Computed values

HSE06 run on TaRuS4 (Pmn21) finished: largest absolute integrated magnetization in any Ru atomic sphere = 0.66 μB